Computed values

With PBE+D3, we obtain for NaCl-type CdS a computed electronic band gap of 0.3 eV. Experimentally, CdS (hexagonal, P63mc) has a band gap of 2.42 eV.
With PBE0@PBE, we obtain for a two-dimensional crystal of PtSnSeS3 a computed electronic band gap of 2.4 eV.